r2SCAN with HSE06 band edges run on Y2Mo3O12 (P-421m), molybdenum-on-yttrium antisite, in the growth that favours it most finished: formation energy with Fermi level in mid gap = 1.12 eV
r2SCAN+U run on YCu3Pd4O12 (Im-3) finished: plasma frequency = 2.12 eV, rms Fermi velocity = 2.68 ×10⁵ m/s, resistivity times mean free path = 32.6 ×10⁻¹⁶ Ω m², spin polarisation of current = 29 %
r2SCAN run on Zr3NiPt2Zn2Al (Amm2) finished: elastic constant (C11) = 183 GPa, elastic constant (C12) = 136 GPa, elastic constant (C13) = 138 GPa, elastic constant (C22) = 231 GPa, elastic constant (C23) = 108 GPa, elastic constant (C33) = 226 GPa
PBEsol run on AuAg2SiSe4 (I-42m), aluminum substituting for silicon, 1 in 4 finished: density of states within about 0.4 eV of the Fermi level = 0.489 states/eV per atom
r2SCAN+rVV10 run on CaTe(100)/CeO2(111) interface finished: work of separation = 0.652 J/m², shortest distance across = 2.31 Å, interface dipole = 0.262 eV
r2SCAN run on Zr5Sn (Cmmm) finished: plasma frequency = 2.87 eV, rms Fermi velocity = 2.95 ×10⁵ m/s, resistivity times mean free path = 18.3 ×10⁻¹⁶ Ω m², lowest plasma frequency = 2.52 eV, highest plasma frequency = 3.05 eV, resistivity times mean free path along best axis = 16.1 ×10⁻¹⁶ Ω m²
r2SCAN+rVV10 with HSE06 band edges run on Cd4SeS3 (R3m), indium substituting for cadmium, site 3a at 0 0 0, in the growth that favours it most finished: formation energy with Fermi level at valence band top (charge +1) = -1.38 eV, formation energy with Fermi level at valence band top (charge 0) = 0.31 eV
r2SCAN+SOC run on SrCa2V2O8 (R-3) finished: valence spin splitting = 0.00 meV, valence spin splitting coefficient α = 0.00 eV Å, conduction spin splitting = 0.00 meV, conduction spin splitting coefficient α = 0.00 eV Å